When CuTcO4 (C2/m) is calculated with r2SCAN, the net moment is 0.00 μB/formula unit.
When PtWO<sub>4</sub> (No. 65) is calculated with B3LYP, the net moment is 0.00 μB/formula unit.